Compound  Space group  Method  Result
rocksalt LiH  -  PET-OMAD-S (machine-learned potential)  volume of the unit cell 62.39 Å³; number of atoms in the cell 8
ruarsite (RuAsS)  P2$_{1}$/c, monoclinic  DFT (r2SCAN)  cell volume 196.9 Å³; number of formula units Z 4
Zr$_{2}$AuAg  Cmmm, orthorhombic  PET-OMat-S (machine-learned potential)  conventional cell volume (Z = 2) 157.6 Å³
CsRbGa$_{2}$S$_{4}$  C2, monoclinic  SevenNet-0+D3(BJ) (machine-learned potential)  cell volume 467.8 Å³; number of formula units Z 2
CuNb3O8  P21/c  DFT (r2SCAN)  volume of the unit cell 555.4 Å³; number of atoms in the cell 48
In$_{15}$GaBi$_{4}$  P4/mmm, tetragonal  r2SCAN+rVV10  unit cell volume 538.0 Å³; number of formula units Z 1
Rb$_{2}$TlScCl$_{6}$  P4/mmm, tetragonal  DFT (r2SCAN)  cell volume V (10 atoms) 332.7 Å³
Na$_{6}$MgO$_{4}$  P6$_{3}$mc, hexagonal  DFT (r2SCAN)  unit cell volume 287.1 Å³; number of formula units Z 2
Sr$_{2}$Zr$_{2}$O$_{3}$Se$_{3}$  Pmmm, orthorhombic  SevenNet-0 (machine-learned potential)  cell volume V (10 atoms) 217.9 Å³; volume per atom 21.79 Å³
Al$_{3}$B$_{2}$As$_{5}$  Imm2, orthorhombic  PET-OMat-S (machine-learned potential)  cell volume V 387.5 Å³; number of formula units Z 2; volume per atom 19.37 Å³
zincblende BeS  -  HSE06+D3  cell volume V (8 atoms) 110.5 Å³; volume per atom 13.81 Å³
BaCu$_{2}$Ge$_{2}$  I4/mmm, tetragonal  DFT-PBE  unit cell volume 205.1 Å³; number of atoms in the cell 10
Ti$_{6}$Al$_{2}$N  P$\bar{3}$m1, trigonal  vdW-DF2  unit-cell volume 141.9 Å³; number of atoms in the cell 9
MgPb4Se5  C2/m  DFT-PBEsol  conventional cell volume 536.6 Å³; number of formula units Z 2
NiTi2O5  C2/c  r2SCAN+U  unit-cell volume (Z = 4) 335.0 Å³
ScAl3Ga4O12  R3  DFT-PBEsol  cell volume (hexagonal axes) 570.7 Å³; number of atoms in the cell 60